Task: estimate the DFT-r2SCAN result for La2Ni4SbP3 in P-4m2.
Answer: lanthanum 5d occupation number per atom 2.4, lanthanum 4f occupation number per atom 0.2, occupied La 4f band center relative to the Fermi level -2.06 eV, nickel 3d occupation number per atom 8.9, occupied Ni 3d band center relative to the Fermi level -2.11 eV and antimony 5s occupation number per atom 1.5

Q: What does r2SCAN with HSE06 band edges give for a gallium-site vacancy in Ga$_4$ZnAs$_4$S in R3m (3a (0, 0, 0.4), allowed μ$_i$ giving the lowest defect ΔH$_f$) (remark: further charges may be stable)?
A: The ΔH$_f$ (E$_F$ = E$_{VBM}$ + E$_g$/2) is 1.31 eV.

Task: estimate the BEEF-vdW result for TiSeTe in P$\bar{3}$m1 (remark: without LO-TO splitting).
Answer: maximum zone-center phonon frequency (no LO-TO splitting) 280 1/cm

Q: What does DFT-r2SCAN give for NdLiGeO$_4$ in Pbcn (temperature: 600 K)?
A: The median phonon mean free path for heat conduction is 14 nm, the thermal-conductivity-weighted median phonon group velocity is 3.1 km s⁻¹ and the median phonon lifetime (heat-carrying modes) is 3.7 ps.

Task: estimate the HSE06+SOC result for Ag$_2$BaSe$_2$ in P$\bar{3}$m1.
Answer: σ/τ (undoped, 900 K) 0.00035 ×10¹⁸ per Ω m s

Task: estimate the PBEsol+DMFT at 600 K with a fixed double counting result for NiCrP in Pnma.
Answer: share of the density of states projected onto magnetic ions at the poorer gap edge in dynamical mean-field theory (0 if there is no gap or a wide band sets it) 0.00 %

Task: estimate the DFT-r2SCAN result for Na3Fe2IrAs3 in Pmmn.
Answer: volume 19 Å³/atom

Task: estimate the DFT-r2SCAN result for ZnMgYCa in P4mm.
Answer: log-log slope of magnetic moment versus volume 0.41 and bulk modulus B 38.5 GPa